formula, space group, case, functional, remark, result
Sn3Ti5N, #193, -, r2SCAN, -, reflectance (λ = 450 nm) 49 %; reflectance (λ = 550 nm) 47 %; reflectance (λ = 633 nm) 48 %; reflectance (λ = 650 nm) 49 %
Ir2CaBaN2, #115, "neutral Ir self-interstitial (Ir_i), 24-atom cell", r²SCAN+D3(BJ)-ATM+SOC, -, average DOS within approximately ±0.4 eV of the Fermi level 0.330 states/eV per atom
InRb3Sb2, #72, -, r2SCAN, -, V/N 44.0 Å3/atom
La3Pt2Si2N3, I4/mmm, "(001) surface, ending in N over La", r2SCAN, -, work function φ 1.83 eV
Ga3Pd4Ba2Ge, #115, -, r2SCAN, -, reflectance (λ = 450 nm) 49 %; reflectance (λ = 550 nm) 68 %; reflectance (λ = 633 nm) 68 %; reflectance (λ = 650 nm) 69 %
KNdS2, R-3m, "Mg on Nd's site, in the growth that favours it most", r²SCAN+rVV10 with HSE06 band edges, further charges may be stable, formation energy ΔEf with the Fermi level at the center of the bandgap 0.58 eV
Si→As substitution at the TiN(111)∥4H-SiC(0001) interface, -, 3.05×10¹⁴ per cm², r2SCAN, a lone dopant may differ; an idealized interface; this method failed its lab check on Si and Ge, "substitutional site energy on the Si site in the interior of 4H-SiC, relative to the main interface site 0.70 eV; substitutional site energy at Si in the fifth 4H-SiC atomic layer from the interface, measured from the main interface site 0.42 eV; ΔE for Si-site substitution in atomic layer 3 of 4H-SiC, relative to the main interface site 0.06 eV; relative energy of the substitutional impurity on the Si site in the 1st atomic layer of 4H-SiC (main interface site = 0) 0.00 eV"
Cu5Mg7La, #44, -, r2SCAN, -, imaginary part of the interband dielectric function at 0.5 eV 166; imaginary part of the interband dielectric function at 0.75 eV 74; imaginary part of the interband dielectric function at 1 eV 43; imaginary part of the interband dielectric function at 1.25 eV 25; imaginary part of the interband dielectric function at 1.5 eV 18; imaginary part of the interband dielectric function at 2 eV 14
ZnCuCs3Te2I2 (1 0 5) surface, #119, -, r2SCAN, -, specific surface energy 0.18 J/m^2
Y2Sc3S7, C2/m, -, r2SCAN, -, 4d orbital population per Y atom (occupied states) 1.8; 3d orbital population per Sc atom (occupied states) 1.7; 3p orbital population per S atom (occupied states) 4.8; S 3p-band center vs. EF (occupied states) -4.39 eV
Zn5Ag6Mg, #65, -, r2SCAN, -, maximum ρλ over the transport axes 10.3 ×10⁻¹⁶ Ω m²
PtCu2Al, F-43m, -, LAK, -, theoretical bandgap energy 0.00 eV
Rh2TaGa, I4/mmm, -, r2SCAN, -, average Bader charge of Rh -0.85 e; average Bader charge of Ta 1.46 e; average Bader charge of Ga 0.24 e
Ga2InI3, #139, -, r²SCAN+rVV10, -, V/N 36.6 Å3/atom
Au2Sb2TeSe, P-1, (110) surface, r²SCAN+rVV10, -, specific surface energy 0.42 J/m^2
FeTl3Cl5, #97, -, r²SCAN+U+rVV10, -, 6s orbital population per Tl atom (occupied states) 1.9; centre of gravity of the occupied Tl 6s states with respect to the top of the valence band -3.46 eV; 6p orbital population per Tl atom (occupied states) 0.8; 3d orbital population per Fe atom (occupied states) 6.2; centre of gravity of the occupied Fe 3d states with respect to the top of the valence band -3.68 eV; 3p orbital population per Cl atom (occupied states) 5.5